Calculated properties

* NiB in Cmcm: WC unit-cell volume 63.25 Å³, number of formula units Z 4